Simulation summary

1. PbAc2Br8 (C2/m): r2SCAN shifted to the HSE06 gap + spin-orbit coupling energy at which direct absorption first reaches 1 per micrometre 3.48 eV, calculated E_onset − Eg 0.04 eV, energy at which direct absorption first reaches 10 per micrometre 3.93 eV, direct optical absorption coefficient α at λ = 589 nm 0.00 per μm, limiting efficiency of a 0.5-micrometre-thick solar cell based on the direct absorption spectrum 1.3 %
2. In2GaAs3 (C2/m), +2% biaxial strain in the (001) plane, other dimensions held: DFT-HSE06 calculated bandgap 0.0 eV